Calculated properties

orthorhombic Si₂N₂O (Cmc2₁, orthorhombic), iron hopping between interstitial positions, orthorhombic, doubly positive, unpaired electrons: 4 by r2SCAN -> migration barrier (along [0 0 1]) 0.64 eV
rhombohedral Li₈TaNb₇O₂₄ (R3, rhombohedral), lithium diffusion via vacancies, ion charge: 1, path: the easiest by r2SCAN on a learned potential's paths -> migration barrier 1.29 eV